First-principles data

Within DFT-r2SCAN, rhombohedral barium platinum oxide Ba₄PtO₆ (R-3c) is found to have a vibrational free energy F_vib at T = 50 K of 45 meV per atom, a vibrational free energy F_vib at T = 100 K of 42 meV per atom, a vibrational free energy F_vib at T = 200 K of 26 meV per atom, a vibrational free energy F_vib at T = 298 K of 2 meV per atom, a vibrational free energy F_vib at T = 600 K of -114 meV per atom and a vibrational free energy F_vib at T = 1000 K of -325 meV per atom.
Within r2SCAN+rVV10, orthorhombic rubidium copper vanadium sulfide Rb₂CuVS₄ (Fddd) is found to have a vibrational free energy F_vib at T = 50 K of 35 meV per atom, a vibrational free energy F_vib at T = 100 K of 30 meV per atom, a vibrational free energy F_vib at T = 200 K of 9 meV per atom, a vibrational free energy F_vib at T = 298 K of -22 meV per atom, a vibrational free energy F_vib at T = 600 K of -159 meV per atom and a vibrational free energy F_vib at T = 1000 K of -399 meV per atom.
Within DFT-r2SCAN, Cs3(NH3)4F3 (I-43d) is found to have a vibrational free energy F_vib at T = 50 K of 196 meV per atom, a vibrational free energy F_vib at T = 100 K of 194 meV per atom, a vibrational free energy F_vib at T = 200 K of 182 meV per atom, a vibrational free energy F_vib at T = 298 K of 164 meV per atom, a vibrational free energy F_vib at T = 600 K of 84 meV per atom and a vibrational free energy F_vib at T = 1000 K of -62 meV per atom.
Within DFT-r2SCAN, orthorhombic barium aluminum oxide BaAl₄O₇ (Pmn2₁) is found to have a vibrational free energy F_vib at T = 50 K of 84 meV per atom, a vibrational free energy F_vib at T = 100 K of 82 meV per atom, a vibrational free energy F_vib at T = 200 K of 73 meV per atom, a vibrational free energy F_vib at T = 298 K of 59 meV per atom, a vibrational free energy F_vib at T = 600 K of -19 meV per atom and a vibrational free energy F_vib at T = 1000 K of -175 meV per atom.
Within r2SCAN+rVV10, MgCd2Se3 (Imm2) is found to have a vibrational free energy F_vib at T = 50 K of 26 meV per atom, a vibrational free energy F_vib at T = 100 K of 20 meV per atom, a vibrational free energy F_vib at T = 200 K of -5 meV per atom, a vibrational free energy F_vib at T = 298 K of -41 meV per atom, a vibrational free energy F_vib at T = 600 K of -195 meV per atom and a vibrational free energy F_vib at T = 1000 K of -458 meV per atom.
Within DFT-r2SCAN, monoclinic strontium zinc oxide Sr₂ZnO₃ (C2/c) is found to have a vibrational free energy F_vib at T = 50 K of 47 meV per atom, a vibrational free energy F_vib at T = 100 K of 45 meV per atom, a vibrational free energy F_vib at T = 200 K of 31 meV per atom, a vibrational free energy F_vib at T = 298 K of 8 meV per atom, a vibrational free energy F_vib at T = 600 K of -102 meV per atom and a vibrational free energy F_vib at T = 1000 K of -305 meV per atom.
Within r2SCAN+U, monoclinic indium molybdenum oxide InMoO₄ (P2₁/c) is found to have a vibrational free energy F_vib at T = 50 K of 67 meV per atom, a vibrational free energy F_vib at T = 100 K of 66 meV per atom, a vibrational free energy F_vib at T = 200 K of 57 meV per atom, a vibrational free energy F_vib at T = 298 K of 41 meV per atom, a vibrational free energy F_vib at T = 600 K of -43 meV per atom and a vibrational free energy F_vib at T = 1000 K of -211 meV per atom.
Within r2SCAN+rVV10, tetragonal thallium gallium telluride TlGaTe₂ (I4/mcm) is found to have a vibrational free energy F_vib at T = 50 K of 15 meV per atom, a vibrational free energy F_vib at T = 100 K of 5 meV per atom, a vibrational free energy F_vib at T = 200 K of -30 meV per atom, a vibrational free energy F_vib at T = 298 K of -76 meV per atom, a vibrational free energy F_vib at T = 600 K of -263 meV per atom and a vibrational free energy F_vib at T = 1000 K of -571 meV per atom.